We ran DFT (r2SCAN) on monoclinic Y₅Se₆ [C2/m] and found that its unit cell volume is 565.6 Å³, its number of formula units Z is 2 and its volume per atom is 25.71 Å³.
We ran PET-OMat-S (machine-learned potential) on rhombohedral Ti₃V₂C₂N₃ [R3m] and found that its unit cell volume (hexagonal axes, 30 atoms) is 283.5 Å³.
We ran SCAN+rVV10 on NiZnGa [P42/mmc] and found that its unit cell volume (Z = 2) is 86.24 Å³.
When rhombohedral Pt₂Se₃ [R3̄m] is calculated with r2SCAN+rVV10, the unit cell volume (hexagonal axes) is 610.0 Å³, the number of formula units Z is 6 and the volume per atom is 20.33 Å³.
When rhombohedral CuNbS₃ [R3c] is calculated with DFT-PBEsol, the unit cell volume (hexagonal axes) is 539.0 Å³ and the number of atoms in the cell is 30.
When CdZn2Te3 [Cc] is calculated with DFT (r2SCAN), the unit cell volume (24 atoms) is 734.6 Å³ and the volume per atom is 30.61 Å³.
When rhombohedral CaC₆ [R3̄m] is calculated with r2SCAN+rVV10, the unit cell volume (hexagonal axes, Z = 3) is 215.9 Å³.
We ran hybrid DFT (HSE06) on CsAgO [I4/mmm] and found that its unit cell volume is 667.4 Å³ and its number of formula units Z is 8.
We ran SevenNet-l3i5 (machine-learned potential) on tetragonal ScAlO₃ [I4/mcm] and found that its unit cell volume is 192.1 Å³ and its number of atoms in the cell is 20.
When trigonal Ga₃As₂Sb [P3m1] is calculated with MACE-MPA-0 (machine-learned potential), the unit cell volume is 154.2 Å³, the number of atoms in the cell is 6 and the volume per atom is 25.71 Å³.
When tetragonal Pd₉Ni₂Au [P4/mmm] is calculated with MACE-MPA-0 (machine-learned potential), the unit cell volume (12 atoms) is 179.8 Å³.
When rhombohedral ZrSiC₂ [R3m] is calculated with SevenNet-0 (machine-learned potential), the unit cell volume (hexagonal axes, Z = 3) is 160.2 Å³ and the volume per atom is 13.35 Å³.